Computed values

Calculations on rhombohedral Y4CuTe3 in R-3m (temperature: 300) with DFT-HSE06 yield a proportion of heat-carrying phonon scattering due to 4-phonon interactions at 300 K (Peierls-Boltzmann equation, HSE06 hybrid functional) of 11.8 % and a mean free path above which phonons carry half of the heat at 300 K (Boltzmann transport, HSE06) of 12.2 nm.